DFT results

monoclinic ordered MgIn0.5Al0.5F4 (No. 12) was studied in r2SCAN, where its mean Bader charge (Mg) equals 1.79 e, its mean Bader charge (In) equals 0.95 e, its mean Bader charge (Al) equals 2.65 e and its mean Bader charge (F) equals -0.90 e.